Simulation summary

Compound	Space group	System	Method	Cleavage energy E_cl [meV/Å²]	Isotropic surface stress f (tensile positive) [N/m]
AgVP2S6	P2/c	(100) surface, ending in S over 2 S	r2SCAN+rVV10	17.7	0.0
barium indium oxide Ba₄InO	No. 63	(0 1 0) surface, outermost layer 2 Ba, subsurface In	r2SCAN+rVV10	50.2	0.6